Calculated properties

2H-MoS2 in P63/mmc, Se on S's site next to a vacancy of S by r²SCAN -> lowest energy found at a separation of 4.44 Å relative to the nearest-neighbor pair (charge state 0) 0.00 eV, lowest energy found at a separation of 4.77 Å relative to the nearest-neighbor pair (charge state 0) 0.01 eV